Simulation summary

Within r2SCAN+rVV10, a hydrogen interstitial in InBiTe2 [R-3m] is found to have a binding energy of one added H atom of -1.05 eV and a volume that one added H atom takes up of -1.5 Å³.
A hydrogen interstitial in Ni16Ca6Si7 [R3m] was studied in DFT-r2SCAN, where its binding energy of one added H atom equals 0.36 eV, its volume that one added H atom takes up equals 3.7 Å³ and its change of the cell's net moment with one H atom added equals 0.00 μB.